Crystal; Functional; Unit cell volume [Å³]; Number of formula units Z
cubic perovskite lead metastannate; DFT (PBE); 70.39; 1